Computed values

crystal; symmetry; theory; result
Fe2Co7Si3 (iron cobalt silicide); #71; DFT (r2SCAN); cell volume (24 atoms) 258.7 Å³
GaTe; R-3m; rVV10; "unit cell volume (hexagonal axes) 380.3 Å³; number of formula units Z 6"
TiZr2CrN4 (titanium zirconium chromium nitride); #160; DFT-PBEsol; "unit-cell volume (hexagonal axes) 246.8 Å³; number of atoms in the cell 24"
NaTlNiF6 (sodium thallium nickel fluoride); #163; hybrid DFT (HSE06); "cell volume V 257.4 Å³; number of atoms in the cell 18"